DFT results

1. perovskite sodium manganese trifluoride: B3LYP bulk elastic modulus 63 GPa
2. CaGa2Se2Te2 (space group C2): DFT (PBEsol) bulk elastic modulus 17 GPa
3. SrPtZnAl2 intermetallic (space group I4mm): PET-OMat-S (machine-learned potential) bulk elastic modulus 65 GPa
4. TaIrGe (space group F-43m): PET-OMat-S (machine-learned potential) bulk elastic modulus 203 GPa
5. NbMo intermetallic (space group Cmmm): r2SCAN meta-GGA bulk elastic modulus 224 GPa
6. zirconium platinum sulfide ZrPtS4 (space group Cm): HSE06+D3(BJ) bulk elastic modulus 51 GPa
7. barium palladium arsenide Ba3Pd4As4 (space group C2/m): r2SCAN meta-GGA bulk elastic modulus 72 GPa
8. CaYNi4 intermetallic (space group F-43m): r2SCAN meta-GGA bulk elastic modulus 115 GPa
9. Mo2Si2O7 (space group P21/c): r2SCAN+U bulk elastic modulus 153 GPa
10. FeP3O9 (space group Cc): r2SCAN+U bulk elastic modulus 57 GPa
11. Ru2FeAl intermetallic (space group Fm-3m): r2SCAN meta-GGA bulk elastic modulus 232 GPa
12. copper iron indium selenide CuFe2InSe4 (space group I-42m): r2SCAN meta-GGA bulk elastic modulus 61 GPa
13. lead tin sulfide PbSnS3 (space group Cmcm): DFT (PBEsol) bulk elastic modulus 51 GPa
14. Ca4O3F2 (space group C2/m): r2SCAN meta-GGA bulk elastic modulus 85 GPa
15. C6Te2F12 (space group P21/c): r2SCAN+rVV10 bulk elastic modulus 14 GPa
16. strontium vanadium sulfide Sr3V2S8 (space group R-3m): r2SCAN meta-GGA bulk elastic modulus 45 GPa